Computed values

r²SCAN gives Th3Si2 (P4/mbm) a mean Bader basin volume V<sub>Bader</sub> of Th of 26.7 Å3 and a mean Bader basin volume V<sub>Bader</sub> of Si of 24.2 Å3. r²SCAN gives CrBi<sub>2</sub>O<sub>6</sub> (Aea2) a mean Bader basin volume V<sub>Bader</sub> of Bi of 17.7 Å3, a mean Bader basin volume V<sub>Bader</sub> of Cr of 6.7 Å3 and a mean Bader basin volume V<sub>Bader</sub> of O of 13.7 Å3. r²SCAN gives Sn<sub>3</sub>AgCu<sub>4</sub>La<sub>2</sub> (P-4m2) a mean Bader basin volume V<sub>Bader</sub> of La of 23.3 Å3, a mean Bader basin volume V<sub>Bader</sub> of Cu of 16.7 Å3, a mean Bader basin volume V<sub>Bader</sub> of Ag of 21.1 Å3 and a mean Bader basin volume V<sub>Bader</sub> of Sn of 25.0 Å3. r²SCAN gives CaPdPt2B (P4/mmm) a mean Bader basin volume V<sub>Bader</sub> of Ca of 11.9 Å3, a mean Bader basin volume V<sub>Bader</sub> of Pd of 18.4 Å3, a mean Bader basin volume V<sub>Bader</sub> of Pt of 20.9 Å3 and a mean Bader basin volume V<sub>Bader</sub> of B of 6.3 Å3. r²SCAN gives Co<sub>5</sub>CaGe<sub>3</sub> (Cmcm) a mean Bader basin volume V<sub>Bader</sub> of Ca of 13.5 Å3, a mean Bader basin volume V<sub>Bader</sub> of Co of 13.1 Å3 and a mean Bader basin volume V<sub>Bader</sub> of Ge of 17.8 Å3. r²SCAN gives Al<sub>7</sub>Cu<sub>5</sub>Y (Imm2) a mean Bader basin volume V<sub>Bader</sub> of Y of 15.4 Å3, a mean Bader basin volume V<sub>Bader</sub> of Cu of 17.6 Å3 and a mean Bader basin volume V<sub>Bader</sub> of Al of 12.3 Å3. r²SCAN gives Hf4GeSe5 (C2/m) a mean Bader basin volume V<sub>Bader</sub> of Hf of 13.8 Å3, a mean Bader basin volume V<sub>Bader</sub> of Ge of 24.8 Å3 and a mean Bader basin volume V<sub>Bader</sub> of Se of 30.4 Å3. r²SCAN predicts that FeB-type HfSi (Pnma) has a mean Bader basin volume V<sub>Bader</sub> of Hf of 14.5 Å3 and a mean Bader basin volume V<sub>Bader</sub> of Si of 19.3 Å3. r²SCAN predicts that PtLaSi (P-6m2) has a mean Bader basin volume V<sub>Bader</sub> of La of 21.6 Å3, a mean Bader basin volume V<sub>Bader</sub> of Pt of 27.5 Å3 and a mean Bader basin volume V<sub>Bader</sub> of Si of 18.3 Å3. r²SCAN predicts that Zn<sub>2</sub>CoSc (Cmcm) has a mean Bader basin volume V<sub>Bader</sub> of Sc of 11.4 Å3, a mean Bader basin volume V<sub>Bader</sub> of Co of 16.1 Å3 and a mean Bader basin volume V<sub>Bader</sub> of Zn of 16.7 Å3. r²SCAN gives ScPO<sub>4</sub> (Cmcm) a mean Bader basin volume V<sub>Bader</sub> of Sc of 8.6 Å3, a mean Bader basin volume V<sub>Bader</sub> of P of 2.8 Å3 and a mean Bader basin volume V<sub>Bader</sub> of O of 14.8 Å3. r²SCAN predicts that CoHf<sub>4</sub>Ge (P4/mcc) has a mean Bader basin volume V<sub>Bader</sub> of Hf of 17.8 Å3, a mean Bader basin volume V<sub>Bader</sub> of Co of 18.8 Å3 and a mean Bader basin volume V<sub>Bader</sub> of Ge of 21.9 Å3. r2SCAN+rVV10 predicts that Bi<sub>2</sub>AuPdBa (P2<sub>1</sub>/m) has a mean Bader basin volume V<sub>Bader</sub> of Ba of 27.7 Å3, a mean Bader basin volume V<sub>Bader</sub> of Pd of 22.6 Å3, a mean Bader basin volume V<sub>Bader</sub> of Au of 28.7 Å3 and a mean Bader basin volume V<sub>Bader</sub> of Bi of 28.8 Å3. r²SCAN gives TiCe<sub>2</sub>Ca<sub>3</sub>P<sub>6</sub> (C2/m) a mean Bader basin volume V<sub>Bader</sub> of Ca of 13.8 Å3, a mean Bader basin volume V<sub>Bader</sub> of Ce of 19.3 Å3, a mean Bader basin volume V<sub>Bader</sub> of Ti of 10.7 Å3 and a mean Bader basin volume V<sub>Bader</sub> of P of 30.8 Å3. r2SCAN+rVV10 predicts that C<sub>4</sub>H<sub>14</sub>Br<sub>2</sub>N<sub>2</sub>O (C2/c) has a mean Bader basin volume V<sub>Bader</sub> of C of 8.0 Å3, a mean Bader basin volume V<sub>Bader</sub> of H of 4.4 Å3, a mean Bader basin volume V<sub>Bader</sub> of O of 20.1 Å3, a mean Bader basin volume V<sub>Bader</sub> of N of 9.8 Å3 and a mean Bader basin volume V<sub>Bader</sub> of Br of 39.8 Å3. r²SCAN gives Zr6NS (R32) a mean Bader basin volume V<sub>Bader</sub> of Zr of 21.2 Å3, a mean Bader basin volume V<sub>Bader</sub> of N of 12.5 Å3 and a mean Bader basin volume V<sub>Bader</sub> of S of 21.0 Å3.